According to r2SCAN, Y7Pt3 (P63mc) has a unit-cell volume of 539.0 Å³ and a number of formula units Z of 2.